- InLaS3 (Pnma, #62), substitutional magnesium on the lanthanum site (MgLa), at the chemical potential limit most favorable to the defect: r2SCAN with HSE06 band edges defect formation energy at the valence band maximum (q = +1) 0.46 eV, defect formation energy at the valence band maximum (q = -1) 2.12 eV
- Ba7H12Br2 (P-6): r2SCAN shear modulus G 20.1 GPa, tensile modulus 49.7 GPa, Poisson's coefficient ν 0.24, theoretical density 4.40 g cm⁻³, bulk modulus B 31.5 GPa, universal anisotropy index (5G_V/GR + KV/KR − 6) 0.09
- trigonal Ag2F (01-11)/cubic InSb (110) interface: r2SCAN+rVV10 (remark: this method failed a lab check: work of separation) work of separation (WoS) 1.25 J/m2
- AlAu3Sn2 (Pm, #6): r2SCAN heat of formation -0.14 eV per atom
- Pt6SbSc (P4/mmm, #123): r2SCAN number of electrons in occupied 5p states per Sb atom 3.0, occupied Sb 5p band center relative to the Fermi level -6.01 eV
- Au4LaPd (P-6m2, #187): r2SCAN shear modulus G 32.8 GPa, tensile modulus 90.6 GPa, Poisson's coefficient ν 0.38, theoretical density 14 g cm⁻³, bulk modulus B 127 GPa, universal anisotropy index (5G_V/GR + KV/KR − 6) 0.53
- MoS4W (Cmm2, #35), hydrogen at an interstitial site (H_i): r2SCAN+rVV10 with HSE06 band edges donor level (+/0) above Ev 0.91 eV, donor level (+/0) below Ec 0.62 eV, acceptor level (0/−) above Ev 1.17 eV, acceptor level (0/−) below Ec 0.37 eV
- K2Li14O14Pb3 (Immm, #71), for T = 300 K: r2SCAN lattice thermal conductivity κL of an individual 100 nm crystallite along the a axis 1.8 W/(m·K), κL along b in a single 100 nm grain 1.6 W/(m·K), lattice thermal conductivity κL of an individual 100 nm crystallite along the c axis 1.6 W/(m·K)
- IrNbSi (F-43m, #216), constrained to the NbIrGe lattice: HSE06 frequency of the lowest Γ-point optical mode (negative values denote imaginary frequencies) 220.9 cm⁻¹
- Bi3Ca2Zn2 (C2/m, #12): r2SCAN+rVV10 Fermi-level DOS including spin-orbit effects 0.06 per eV per atom
- C2Mn17Y2 (P1, #1): r2SCAN heat of formation -0.07 eV per atom
- MnPTa (P-62m, #189): r2SCAN Fermi-level DOS including spin-orbit effects 0.42 per eV per atom, cohesive energy with SOC 5.45 eV per atom
- ZrTi2C (P-3m1): r2SCAN mean atomic volume 15.7 Å^3/atom
- AgAu5Bi (P4/mmm, #123): r2SCAN plasma energy 6.60 eV, root-mean-square Fermi velocity 9.46 ×10⁵ m/s, ρ0 × λ 11.7 ×10⁻¹⁶ Ω m², ωp,min 6.17 eV, maximum plasma energy ħω_p 7.39 eV, resistivity × MFP along the best axis 9.63 ×10⁻¹⁶ Ω m²
- Cr7Mo (R-3m, #166): r2SCAN theoretical Eg 0.00 eV
- Ga6In2Zn (P2/m, #10): r2SCAN plasma energy 8.00 eV, root-mean-square Fermi velocity 11.5 ×10⁵ m/s, ρ0 × λ 9.50 ×10⁻¹⁶ Ω m², ωp,min 7.66 eV, maximum plasma energy ħω_p 8.31 eV, resistivity × MFP along the best axis 9.00 ×10⁻¹⁶ Ω m²
- CoGe4Ni6Pd (P4mm, #99), (1+1) SL: PET-OMat-S (machine-learned potential) mean atomic volume 12.7 Å^3/atom
- C6H6N4 (P2_1/c, #14): r2SCAN+rVV10 Bader partial charge averaged over C sites 0.64 e, Bader partial charge averaged over H sites 0.24 e, Bader partial charge averaged over N sites -1.33 e
- Mg7S2Se3Te2 (R3m), +2% biaxial strain in the (0001) plane, other dimensions held: PBEsol frequency of the lowest Γ-point optical mode (negative values denote imaginary frequencies) 24.21 cm⁻¹, mean high-frequency relative permittivity 4.936, direction-averaged n(0) 2.222
- Ag2Au9Ca (R-3m, #166): r2SCAN plasma energy 5.76 eV, root-mean-square Fermi velocity 9.68 ×10⁵ m/s, ρ0 × λ 14.9 ×10⁻¹⁶ Ω m², ωp,min 5.30 eV, maximum plasma energy ħω_p 6.60 eV, resistivity × MFP along the best axis 11.5 ×10⁻¹⁶ Ω m²
- MgSbZr (I4/mmm, #139): r2SCAN unscreened Drude plasma energy 4.37 eV, lowest unscreened intraband plasma energy over electric-field directions 1.26 eV, ħω of the lowest plasmon 15.70 eV, solar absorptance of an opaque sample 53 %, fraction of daylight transmitted by a 10-nm-thick film 40 %, hyperbolic spectral bandwidth Δ(ħω) 0.71 eV
- AsCuS4Sn (Imma, #74): HSE06 theoretical Eg 0.66 eV
- In3S4 (Fd-3m, #227), +2% (001) biaxial strain: r2SCAN density of states within about 0.4 eV of the Fermi energy 0.332 states/eV per atom, mean in-plane normal stress in the tension-positive convention 0.867 GPa
- Ca2Fe2N3 (C2/m, #12): r2SCAN shear modulus G 55.7 GPa, tensile modulus 144 GPa, Poisson's coefficient ν 0.29, theoretical density 4.20 g cm⁻³, bulk modulus B 114 GPa, universal anisotropy index (5G_V/GR + KV/KR − 6) 0.68